BaAl2Si3O4N4 (Cmc21, no. 36), (110) face, top layer Ba, then N | r2SCAN meta-GGA | surface energy: 1.56 J/m2
In2GeSe (I-42d, no. 122), (101) face, top layer a half-occupied layer of In, then Se | r2SCAN+rVV10 | surface energy: 0.75 J/m2